r2SCAN meta-GGA predicts that monazite-type CaSO₄ (space group P2₁/c) has a C44 of 39.2 GPa, a C55 of 35.6 GPa, a C66 of 36.3 GPa, a C15 of 1.4 GPa, a C25 of -9.6 GPa and a C35 of -10.9 GPa.
r2SCAN meta-GGA predicts that HfNiPdAl (space group P6₃mc) has a C11 of 258 GPa, a C12 of 128 GPa, a C13 of 116 GPa, a C33 of 261 GPa and a C44 of 56.6 GPa.